First-principles data

## LaPt2Si (Cmcm, #63)
r²SCAN results
total magnetic moment per formula unit: 0.00 μB